Simulation summary

With r2SCAN with HSE06 band edges, we obtain for interstitial H in wurtzite-stannite Cu2ZnSiS4 a transition level above valence band (+1/-1) of 1.13 eV and a transition level below conduction band (+1/-1) of 1.54 eV.

Calculations on substitutional Tb on the In site in Al1 In1 N2 in I-42d, No. 122 with r2SCAN with HSE06 band edges (remark: 4f levels left out) yield a transition level above valence band (+1/0) of 0.14 eV and a transition level below conduction band (+1/0) of 2.39 eV.

Calculations on S on Ge's site in TlAlGeS3 in P21/m with r2SCAN with HSE06 band edges yield a transition level above valence band (0/-1) of 0.01 eV, a transition level below conduction band (0/-1) of 1.10 eV, a transition level above valence band (-1/-2) of 0.05 eV and a transition level below conduction band (-1/-2) of 1.06 eV.

With HSE, we obtain for interstitial Hf in Hf2(CN2)N2 in P-3m1 a transition level above valence band (+4/+2) of 1.44 eV, a transition level below conduction band (+4/+2) of 2.10 eV, a transition level above valence band (+2/0) of 1.99 eV, a transition level below conduction band (+2/0) of 1.55 eV, a transition level above valence band (0/-1) of 2.92 eV and a transition level below conduction band (0/-1) of 0.63 eV.

Calculations on a vacancy on the Sc sublattice in O3 Sc1 Y1 in Ibca, No. 73 (Wyckoff position 8b at (0.25, 0.25, 0.25)) with r2SCAN with HSE06 band edges (remark: further charges may be stable) yield a transition level above valence band (+3/+1) of 0.73 eV, a transition level below conduction band (+3/+1) of 4.89 eV, a transition level above valence band (-2/-3) of 1.63 eV and a transition level below conduction band (-2/-3) of 3.98 eV.

With PBE0, we obtain for a Hf–Ca defect pair (Hf_Y–Ca_Y) in cubic Y2O3 (remark: at or just beyond a band edge in HSE06) a transition level above valence band (-1/-2) of 6.16 eV and a transition level below conduction band (-1/-2) of 0.22 eV.

Calculations on F on O's site in BaSr2MgSi2O8 in P-3m1 (site 2d at 1/3 2/3 1.0) with r2SCAN with HSE06 band edges yield a transition level above valence band (+1/-1) of 5.21 eV and a transition level below conduction band (+1/-1) of 1.45 eV.

Calculations on substitutional Li on the Zn site in As2 Mg1 O8 Zn2 in P2_1/c, No. 14 with HSE (remark: further charges may be stable) yield a transition level above valence band (0/-1) of 0.84 eV and a transition level below conduction band (0/-1) of 4.05 eV.

With r2SCAN with HSE06 band edges, we obtain for Se on Zn's site in Zn4SeS3 in R3m (site 3a at 0 0 0.5) (remark: further charges may be stable) a transition level above valence band (+1/0) of 0.37 eV, a transition level below conduction band (+1/0) of 2.34 eV, a transition level above valence band (0/-1) of 1.68 eV, a transition level below conduction band (0/-1) of 1.04 eV, a transition level above valence band (-1/-2) of 1.93 eV and a transition level below conduction band (-1/-2) of 0.79 eV.

Calculations on Mg on Al's site next to a vacancy of Al in wurtzite AlN in P63mc with HSE (remark: Mg_Al–v_Al(-4) may not be converged; Mg_Al–v_Al can rearrange into a lower defect) yield a transition level above valence band (-3/-4) of 3.39 eV and a transition level below conduction band (-3/-4) of 2.21 eV.

With PBE0, we obtain for Ti on Ga's site next to interstitial H in β-Ga2O3 in C2/m a transition level above valence band (+2/+1) of 3.51 eV.

With HSE, we obtain for substitutional N on the Se site in Se3 Te1 Zn4 in P-43m, No. 215 a transition level above valence band (0/-1) of 0.10 eV and a transition level below conduction band (0/-1) of 2.03 eV.